{"formula": "Sc2Mn2Ge2C", "sg": "I4/mmm", "xc": "DFT (r2SCAN)", "theoretical band gap [eV]": 0.00}
{"formula": "Ti5Ga11", "sg": "P4mm, #99", "case": "gallium-site cadmium (site 7 of 7), 4.55% Cd", "xc": "rMS-RPBEl", "density of states within about 0.4 eV of the Fermi level [states/eV per atom]": 0.396}